Computed values

crystal	symmetry	system	theory	result
Cd(OH)F	P212121	-	r2SCAN meta-GGA	m*h,∥c 2.9 mₑ; hole effective mass along the b axis 4.0 mₑ; hole effective mass along [100] 4.5 mₑ
layered hexagonal MgMoN2	-	electrons as charge carriers	PBEsol on HSE06 bands+SOC	total density-of-states effective mass at 300 K 2.8 mₑ; effective DOS N_eff (T = 300 K) 12 ×10¹⁹ per cm³; modeled Seebeck coefficient at a carrier concentration of 1 × 10¹⁸ cm⁻³ and 300 K -540 uV/K; PF_max (model, 300 K) 55 μW/(cm K²); high-frequency relative permittivity 10.6; low-frequency dielectric constant ε(0) 14.7
monoclinic Ba8PtSi2O14	C2/m	-	r2SCAN shifted to the HSE06 gap	direct absorption edge (α = 1 μm⁻¹) 4.03 eV; calculated optical absorption onset relative to Eg 0.08 eV; direct absorption edge (α = 10 μm⁻¹) 5.08 eV; linear absorption coefficient (direct transitions, 589 nm) 0.00 per μm; photovoltaic efficiency limit of a 0.5 μm film from direct optical transitions 0.0 %
CaNi4Sn12	Im-3	-	r2SCAN meta-GGA	average QTAIM charge of Ca 1.37 e; average QTAIM charge of Ni -0.59 e; average QTAIM charge of Sn 0.08 e